First-principles data

* monoclinic indium oxide (In₂O₃) in C2/m, No. 12, +1.5% axial strain in the [100] direction: PBEsol softest optical mode frequency at q = 0 (negative if unstable) 66.22 1/cm
* rhombohedral Zr₂VAl₃ intermetallic in R3̄m, No. 166, -2.4% axial strain in the [0001] direction: r2SCAN softest optical mode frequency at q = 0 (negative if unstable) 143.1 1/cm
* orthorhombic SrPtBi₂ intermetallic in Cmmm, No. 65: HISS softest optical mode frequency at q = 0 (negative if unstable) 64.14 1/cm
* orthorhombic MgCuAl intermetallic in Imma, No. 74, pressurized to 15 GPa: HSE06 softest optical mode frequency at q = 0 (negative if unstable) 120.7 1/cm
* rhombohedral ordered In₀.₂Al₀.₈P₀.₂As₀.₈ in R3m, No. 160, +1.5% axial strain in the [0001] direction: PBEsol softest optical mode frequency at q = 0 (negative if unstable) 40.33 1/cm
* Zr2TiZn in P4/mmm: WC softest optical mode frequency at q = 0 (negative if unstable) 123.5 1/cm
* triclinic In₃ZnPTe₄ in P1, No. 1: PET-OMat-S+D3(BJ) (machine-learned potential) softest optical mode frequency at q = 0 (negative if unstable) 52.79 1/cm
* L12 Rh₃Ti, -1.5% axial strain in the [001] direction: PBEsol softest optical mode frequency at q = 0 (negative if unstable) 171.8 1/cm
* orthorhombic AuRhIr₂Ba₂B₄ in C222, No. 21: PBEsol softest optical mode frequency at q = 0 (negative if unstable) 72.98 1/cm
* orthorhombic C₄H₆I₂N₂Zn in Cmcm, No. 63, pressurized to 2 GPa: rVV10 softest optical mode frequency at q = 0 (negative if unstable) -223.5 1/cm
* SrSnSSe in P4/mmm, on the lattice of SrPbSSe: PET-OMat-S (machine-learned potential) softest optical mode frequency at q = 0 (negative if unstable) -121.1 1/cm
* tetragonal MoMnFeAl intermetallic in P4mm, No. 99: HSEsol softest optical mode frequency at q = 0 (negative if unstable) 175.6 1/cm